First-principles data

Task: estimate the r2SCAN+U result for Sr₂CoO₄ (space group Cmce).
Answer: stiffness matrix element C44 78.2 GPa, stiffness matrix element C55 66.5 GPa and stiffness matrix element C66 66.4 GPa

Task: estimate the r²SCAN result for Ba₂EuCu₃O₇ (space group Pmmm).
Answer: stiffness matrix element C11 230 GPa, stiffness matrix element C12 119 GPa, stiffness matrix element C13 69.4 GPa, stiffness matrix element C22 258 GPa, stiffness matrix element C23 67.0 GPa and stiffness matrix element C33 163 GPa

Task: estimate the r²SCAN result for TaZn7 (space group Fm-3m).
Answer: stiffness matrix element C11 135 GPa, stiffness matrix element C12 101 GPa and stiffness matrix element C44 69.6 GPa

Q: What does r²SCAN give for Sc₃CrC₄ (space group Immm)?
A: The stiffness matrix element C11 is 296 GPa, the stiffness matrix element C12 is 76.3 GPa, the stiffness matrix element C13 is 84.3 GPa, the stiffness matrix element C22 is 416 GPa, the stiffness matrix element C23 is 80.7 GPa and the stiffness matrix element C33 is 382 GPa.

Q: What does r²SCAN give for Ti₆CO₃N₂ (space group C2/m)?
A: The stiffness matrix element C46 is -5.6 GPa.

Task: estimate the r²SCAN result for Ti₃PdZn₄ (space group P4/mmm).
Answer: stiffness matrix element C11 148 GPa, stiffness matrix element C12 114 GPa, stiffness matrix element C13 117 GPa, stiffness matrix element C33 134 GPa, stiffness matrix element C44 100 GPa and stiffness matrix element C66 102 GPa

Task: estimate the r²SCAN result for RhSnS (space group P2₁/c).
Answer: stiffness matrix element C11 225 GPa, stiffness matrix element C12 78.7 GPa, stiffness matrix element C13 69.5 GPa, stiffness matrix element C22 253 GPa, stiffness matrix element C23 66.9 GPa and stiffness matrix element C33 226 GPa

Task: estimate the r²SCAN result for La₂CuSn₄ (space group Amm2).
Answer: stiffness matrix element C11 123 GPa, stiffness matrix element C12 38.3 GPa, stiffness matrix element C13 46.0 GPa, stiffness matrix element C22 100 GPa, stiffness matrix element C23 46.1 GPa and stiffness matrix element C33 88.3 GPa

Task: estimate the r²SCAN result for Rb₃LaAs₂O₆ (space group P-3m1).
Answer: stiffness matrix element C11 106 GPa, stiffness matrix element C12 32.1 GPa, stiffness matrix element C13 15.5 GPa, stiffness matrix element C33 49.0 GPa, stiffness matrix element C44 13.5 GPa and stiffness matrix element C14 -1.0 GPa

Q: What does r2SCAN+U give for MgMnO(AsO4) (space group P212121)?
A: The stiffness matrix element C11 is 122 GPa, the stiffness matrix element C12 is 24.3 GPa, the stiffness matrix element C13 is 62.8 GPa, the stiffness matrix element C22 is 71.0 GPa, the stiffness matrix element C23 is 55.6 GPa and the stiffness matrix element C33 is 135 GPa.

Task: estimate the r²SCAN result for La8PtSn2 (space group C2/m).
Answer: stiffness matrix element C46 3.5 GPa

Task: estimate the r2SCAN+rVV10 result for C₈H₆FNO (space group P2₁).
Answer: stiffness matrix element C46 -1.4 GPa

Task: estimate the r²SCAN result for Y₃Pt₂AuIn₃ (space group P-62m).
Answer: stiffness matrix element C11 171 GPa, stiffness matrix element C12 65.0 GPa, stiffness matrix element C13 88.2 GPa, stiffness matrix element C33 120 GPa and stiffness matrix element C44 58.2 GPa

Task: estimate the r2SCAN+rVV10 and r2SCAN result for ordered Mg₀.₅Cd₀.₅Te₀.₂₅Se₀.₇₅ (space group C2).
Answer: stiffness matrix element C44 21.9 GPa, stiffness matrix element C55 13.3 GPa, stiffness matrix element C66 22.0 GPa, stiffness matrix element C15 -6.7 GPa, stiffness matrix element C25 0.0 GPa and stiffness matrix element C35 6.3 GPa

Task: estimate the r2SCAN+rVV10 result for C₁₂H₈INO₂ (space group Fdd2).
Answer: stiffness matrix element C44 2.3 GPa, stiffness matrix element C55 0.6 GPa and stiffness matrix element C66 4.7 GPa

Q: What does r²SCAN give for CuV3O8 (space group Cm)?
A: The stiffness matrix element C46 is 1.2 GPa.

Task: estimate the r2SCAN+U result for Zn₂FeIrO₆ (space group P2₁/c).
Answer: stiffness matrix element C11 318 GPa, stiffness matrix element C12 158 GPa, stiffness matrix element C13 130 GPa, stiffness matrix element C22 372 GPa, stiffness matrix element C23 142 GPa and stiffness matrix element C33 291 GPa

Q: What does r²SCAN give for Mg₄Zn₂In₅ (space group P2/m)?
A: The stiffness matrix element C44 is 21.7 GPa, the stiffness matrix element C55 is 13.4 GPa, the stiffness matrix element C66 is 20.5 GPa, the stiffness matrix element C15 is -1.7 GPa, the stiffness matrix element C25 is -4.8 GPa and the stiffness matrix element C35 is 1.0 GPa.

Q: What does r2SCAN+rVV10 give for Sr₂LaInSe₅ (space group Cmc2₁)?
A: The stiffness matrix element C44 is 22.0 GPa, the stiffness matrix element C55 is 32.6 GPa and the stiffness matrix element C66 is 24.0 GPa.

Task: estimate the r²SCAN result for Pd₄PtAu₄ (space group I4/mmm).
Answer: stiffness matrix element C11 246 GPa, stiffness matrix element C12 130 GPa, stiffness matrix element C13 162 GPa, stiffness matrix element C33 219 GPa, stiffness matrix element C44 67.7 GPa and stiffness matrix element C66 29.6 GPa

Q: What does r²SCAN give for NiRhIn₂ (space group P4/mmm)?
A: The stiffness matrix element C11 is 178 GPa, the stiffness matrix element C12 is 137 GPa, the stiffness matrix element C13 is 141 GPa, the stiffness matrix element C33 is 177 GPa, the stiffness matrix element C44 is 77.3 GPa and the stiffness matrix element C66 is 75.4 GPa.

Task: estimate the r2SCAN+U result for CoGaO₃ (space group R-3).
Answer: stiffness matrix element C11 437 GPa, stiffness matrix element C12 180 GPa, stiffness matrix element C13 160 GPa, stiffness matrix element C33 383 GPa, stiffness matrix element C44 122 GPa and stiffness matrix element C14 10.4 GPa

Q: What does r²SCAN give for La₂PdCu₃ (space group Fmmm)?
A: The stiffness matrix element C44 is 9.2 GPa, the stiffness matrix element C55 is 17.8 GPa and the stiffness matrix element C66 is 17.9 GPa.

Q: What does r²SCAN give for Cr₂VS₄ (space group Cm)?
A: The stiffness matrix element C11 is 144 GPa, the stiffness matrix element C12 is 44.5 GPa, the stiffness matrix element C13 is 42.2 GPa, the stiffness matrix element C22 is 154 GPa, the stiffness matrix element C23 is 55.9 GPa and the stiffness matrix element C33 is 161 GPa.